DFT results

Task: estimate the mBEEF result for NaAuI3 (C2/m).
Answer: calculated Eg 0.69 eV